TiCuPSe5 in P-1, triclinic, H_i defect
functional: r2SCAN+rVV10 with HSE06 band edges
transition level above valence band (+1/0): 0.72 eV
transition level below conduction band (+1/0): 0.21 eV
transition level above valence band (0/-1): 0.83 eV
transition level below conduction band (0/-1): 0.10 eV

ZnMoO4 in P-1, holes
functional: HSE06 + SOC
remark: The holes are so heavy that they may hop rather than move in bands, which the calculation assumes
Seebeck coefficient at 300 K (doping 1e+18 per cm³): 733 μV/K
Seebeck coefficient at 300 K (doping 1e+19 per cm³): 535 μV/K
Seebeck coefficient at 300 K (doping 1e+20 per cm³): 336 μV/K
Seebeck coefficient at 300 K (doping 1e+21 per cm³): 137 μV/K

Sn2Sr3As4 in C2/c, monoclinic
functional: r2SCAN+rVV10
electrons per atom (filled shells, Sn 5s): 1.3
band centre from the valence band top (filled shells, Sn 5s): -7.87 eV
electrons per atom (filled shells, Sn 5p): 2.4
electrons per atom (filled shells, As 4s): 1.7
band centre from the valence band top (filled shells, As 4s): -10.00 eV
electrons per atom (filled shells, As 4p): 4.3

CuTe2 in Pa-3
functional: DFT-LDA
formation energy: -0.01 eV per atom

Re(0001)/LiCl(001) (rock salt type)
functional: r2SCAN+rVV10
spacing: 2.95 Å

CrSiS3 in R-3, rhombohedral
functional: r2SCAN+rVV10
remark: not the ground state
hole mass (harmonic mean over directions): 3.457 m_e
largest spin moment on one atom: 3.054 μB

WOI2 in P4_2/mmc, tetragonal
functional: r2SCAN+rVV10
density: 7.24 g/cm³
energy above competing phases: 147 meV/atom
cohesive energy: 4.32 eV/atom
states at Fermi level: 0.34 per eV per atom

NiFeZr2Sb2 in R3m, rhombohedral
functional: r2SCAN meta-GGA
percent change of axes for 1 percent of volume (a): 0.33
percent change of axes for 1 percent of volume (c): 0.33